Calculated properties

compound & space group & functional & result \\
\hline
TlCaHgBr$_5$ & C2/c & r2SCAN+rVV10 & unit cell volume (Z = 4) 1093 Å³ \\
W$_2$AlC & P6$_3$/mmc & optB88-vdW & volume of the conventional unit cell 106.7 Å³; number of atoms in the cell 8 \\
LaCo$_2$B$_2$ & I4/mmm & SevenNet-l3i5 (machine-learned potential) & unit cell volume 133.2 Å³; number of formula units Z 2 \\
HgB2Se2 & P-3m1 & r2SCAN+rVV10 & unit cell volume (5 atoms) 93.10 Å³ \\
Ta$_4$WNi$_{15}$ & I4/m & r²SCAN & volume of the conventional unit cell 476.8 Å³; number of atoms in the cell 40 \\
LaW$_2$Si$_2$C & P4/mmm & r2SCAN+SOC & unit-cell volume 98.18 Å³; number of atoms in the cell 6 \\
ZnSnO2 & P4/nmm & rVV10 & cell volume V 125.5 Å³; number of formula units Z 2 \\
YPdAl & Pnma & r²SCAN & volume of the unit cell 237.7 Å³; number of atoms in the cell 12 \\
Ti & R$\bar{3}$m & r²SCAN & unit cell volume (hexagonal axes) 156.3 Å³; number of atoms in the cell 9 \\
ordered Mg$_{0.5}$Zn$_{0.5}$Te & R$\bar{3}$m & GGA-PBEsol & unit cell volume (hexagonal axes, 12 atoms) 290.9 Å³ \\
ZrSnS$_4$ & P$\bar{4}$m2 & GGA-PBEsol & unit cell volume (Z = 1) 126.2 Å³ \\
Gd$_2$MgSb$_4$ & P$\bar{4}$m2 & r2SCAN+rVV10 & unit cell volume (7 atoms) 198.0 Å³ \\